Calculations on a film of cubic KCl(100) on rhombohedral KPrS2(0001), fit 3 with r2SCAN+rVV10 yield a work of separation per unit area of 0.256 J/m^2, a shortest nearest-neighbor distance across the interface of 2.95 Å and an interface dipole barrier of 1.37 eV. Calculations on Sr4SbAsO (I4mm) with HSE06+SOC yield an undoped a-axis Seebeck coefficient at 900 K of -265 μV K⁻¹ and a S_c (undoped, 900 K) of -726 μV K⁻¹. Calculations on Ba2PdAuP2 (P-6m2, No. 187) with r2SCAN+rVV10 yield a real relative permittivity (n² − k²) at 633 nm of 7.1 and an ε_2 at 633 nm of 7.8. Calculations on MgZn10In (Pmmm) with r²SCAN yield a L* of 92, an a* of 0.00, a yellowness (b*) of -2 and a chroma in the CIE L*a*b* colour space of 2. With r²SCAN, we obtain for alpha-cristobalite GeO2 a specific heat c_v at 298 K of 0.498 kJ/(kg K). Calculations on MgZnV2O6 (Amm2, No. 38) (↑↑↓ spin order) with r2SCAN0 yield a total magnetic moment per atom of 0.07 μ_B/atom. With HSE, we obtain for Rb2KMoO4 (C2) a maximum absolute local magnetic moment on Mo (atomic-sphere integration) of 0.40 Bohr magnetons. Calculations on CsBe2(BO3)F2 (R32, No. 155) with r²SCAN yield a formation energy from the elements of -3.04 eV/atom. Calculations on RuO4 (C2/c, No. 15) (uniaxial strain ε = +1.5% along [100]) with TASK yield a strong-absorption edge at α = 10 × 10⁴ cm⁻¹ of 3.103 eV, a reflectance at 589 nm of 20.18 %, an index of refraction n for 589 nm light of 2.632, a k at 589 nm of 0.000, an index of refraction n for 193 nm light of 1.859 and a k at 193 nm of 1.367. With r²SCAN, we obtain for BaMg2In2 (I4/mmm) a bare intraband plasma frequency ħω_p of 4.59 eV, an unscreened plasma energy (minimum over polarisation directions) of 4.24 eV, a position of the lowest plasmon resonance of 10.26 eV, a negative of the ratio of the real to the imaginary part of the permittivity at 633 nm of 0.34, a total solar absorptance of an opaque surface of 43 % and a daylight transmission at 10 nm thickness of 30 %. Calculations on C28H20CuN6O8S2 (P-1, No. 2) with r2SCAN+rVV10 yield a main component V_zz of the EFG tensor at Cu of -7.09 ×10²¹ V/m², an EFG asymmetry (Cu) of 0.54, a magnitude of the Cu quadrupole coupling constant of 37.7 MHz, a highest-frequency Cu NQR line of 19.7 MHz, a main component V_zz of the EFG tensor at S of -18.8 ×10²¹ V/m² and an EFG asymmetry (S) of 0.99. Calculations on Sr2PdAlO6 (I4/m, No. 87) with HSE yield a maximum absolute local magnetic moment on Pd (atomic-sphere integration) of 0.20 Bohr magnetons and a maximum absolute local magnetic moment on O (atomic-sphere integration) of 0.17 Bohr magnetons. With r²SCAN, we obtain for SrSn2F6 (C2/c) a main component V_zz of the EFG tensor at Sr of -5.17 ×10²¹ V/m², an EFG asymmetry (Sr) of 0.24, a magnitude of the Sr quadrupole coupling constant of 38.1 MHz, a highest-frequency Sr NQR line of 6.32 MHz, a main component V_zz of the EFG tensor at Sn of -24.8 ×10²¹ V/m² and an EFG asymmetry (Sn) of 0.11. Calculations on WC-type ZrTe(11-20) (ZrTe-terminated, with ZrTe beneath) with r²SCAN yield a surface formation energy of 1.10 J/m^2. With GGA-PBEsol, we obtain for Pd2AgSi3Sb2P6 (I-42m) a calculated density of 5.31 g cm⁻³, a signed distance to the hull of all other phases (positive above) of 77 meV atom⁻¹ and a density of states at the Fermi energy of 0.05 per eV per atom. Calculations on Ta6Mo12Ga5AlB24 (Pmmm) with r²SCAN yield a formation energy from the elements of -0.51 eV/atom. Calculations on a randomly substituted solid solution of Zr0.767Sc0.233Si (Cmcm, No. 63) with r²SCAN yield a volume per atom of 17.7 A^3/atom. Calculations on Cu3V4O12 (Cm, No. 8) with r2SCAN+U yield a logarithmic derivative of the magnetic moment with respect to volume of -2.10 and a bulk modulus of 159 GPa. Calculations on Li2PdGa (F-43m, No. 216) with r²SCAN yield a volume per atom of 13.8 A^3/atom. With r2SCAN+U+rVV10, we obtain for CrCl3 (C2/m) (at 300 K) a frequency ω at which the normalized cumulative κ_L reaches 50% of 64 cm⁻¹ and a frequency ω at which the normalized cumulative κ_L reaches 90% of 156 cm⁻¹. With r²SCAN, we obtain for CuAlSiSe4 (I-4) (at 600 K) a 50% quantile of the κ_L-weighted phonon frequency distribution for a 100 nm grain size of 43 cm⁻¹ and a 90% quantile of the κ_L-weighted phonon frequency distribution for a 100 nm grain size of 84 cm⁻¹. Calculations on RaCoO2Cl (Cmcm, No. 63) with r2SCAN+U (remark: Two compounds that might be among its lowest competing phases, Ra5Co5O13Cl (structure by analogy, space group P6_3/mmc, with 48 atoms in its primitive cell) and Ra2Co4O7Cl (structure by analogy, space group R-3m, with 28 atoms in its primitive cell), went uncalculated, so the energy above the hull may be too low) yield an energy above the ground-state hull of 12 meV atom⁻¹. With r2SCAN+rVV10, we obtain for MgSn4Se5 (R-3m, No. 166) (remark: metallic, and in good metals electrons carry most of the heat) a Pugh's ratio B/G of 1.89, a compressional wave velocity of 4.13 km s⁻¹, a shear wave velocity of 2.30 km s⁻¹, an average speed of sound of 2.56 km s⁻¹, a Debye temperature of 258 K and an amorphous limit of the lattice thermal conductivity of 0.56 W m⁻¹ K⁻¹. With HSE, we obtain for N migration by the vacancy mechanism in SiC (P63mc) (4H, on Si's site, paired with a vacancy of Si, charge +1) (remark: In r2SCAN a form with the empty site further from the guest, or the host further rearranged, lies up to 0.9 eV below the lowest compact form; In r2SCAN the search met a form with two or more host atoms on other elements' sites, 7.3 eV under the path's top; The program warned of excitonic_instability at the lowest form or on the highest hop, so an electronic state may not be the lowest; At the highest saddle the closed shell isn't the lowest electronic state) a ΔE_m for migration in the (0 0 1) plane of 7.64 eV and a highest saddle-point energy for solute jumps of 7.64 eV.